Q: What does r2SCAN+rVV10 give for CaMg2BiAs (P3m1, #156) (at T = 600 K)?
A: The lattice thermal conductivity (a) is 1.8 W/(m K), the lattice thermal conductivity (b) is 1.8 W/(m K) and the lattice thermal conductivity (c) is 1.6 W/(m K).

Q: What does r2SCAN+rVV10 give for Fr2RbInI6 (Fm-3m, #225)?
A: The electrons per atom (filled shells, Rb 4p) is 6.0, the band centre from the valence band top (filled shells, Rb 4p) is -9.85 eV, the electrons per atom (filled shells, In 5s) is 1.0, the band centre from the valence band top (filled shells, In 5s) is -5.60 eV, the electrons per atom (filled shells, In 5p) is 1.7 and the electrons per atom (filled shells, I 5p) is 5.5.

Task: estimate the DFT-r2SCAN result for Mo4Mn3 (P6/mmm, #191).
Answer: calculated band gap 0.00 eV

Task: estimate the r2SCAN+U+rVV10 result for brucite-type Ni(OH)2.
Answer: shear modulus 46 GPa and Young's modulus 115 GPa